Simulation summary

| Compound | Space group | Method | Result |
|---|---|---|---|
| ilmenite-type ZnGeO3 | R-3 | r2SCAN+SOC | valence spin splitting 0.00 meV; valence spin splitting coefficient α 0.00 eV Å; conduction spin splitting 0.00 meV; conduction spin splitting coefficient α 0.00 eV Å |
| orthorhombic NaBi3O4Br2 | Amm2 | r2SCAN+SOC | valence spin splitting 13 meV; conduction spin splitting 270 meV; conduction spin splitting coefficient α 1.7 eV Å |
| trigonal RbSrLaBr6 | P-31c | r2SCAN+SOC | valence spin splitting 0.00 meV; valence spin splitting coefficient α 0.00 eV Å; conduction spin splitting 0.00 meV; conduction spin splitting coefficient α 0.00 eV Å |
| monoclinic Ta2OCl8 | C2/m | r2SCAN+SOC | valence spin splitting 0.00 meV; valence spin splitting coefficient α 0.00 eV Å; conduction spin splitting 0.00 meV; conduction spin splitting coefficient α 0.00 eV Å |
| LaAuO3 | P21/m | r2SCAN+SOC | valence spin splitting 0.00 meV; valence spin splitting coefficient α 0.00 eV Å; conduction spin splitting 0.00 meV; conduction spin splitting coefficient α 0.00 eV Å |
| tetragonal Ti2FePtSb2 | I-42d | r2SCAN+SOC | valence spin splitting 0.00 meV; conduction spin splitting 0.00 meV |
| monoclinic Pb2TeO5 | C2/c | r2SCAN+SOC | valence spin splitting 0.00 meV; valence spin splitting coefficient α 0.00 eV Å; conduction spin splitting 0.00 meV; conduction spin splitting coefficient α 0.00 eV Å |
| triclinic NbSe2IBr | P-1 | r2SCAN+SOC | valence spin splitting 0.00 meV; valence spin splitting coefficient α 0.00 eV Å; conduction spin splitting 0.00 meV; conduction spin splitting coefficient α 0.00 eV Å |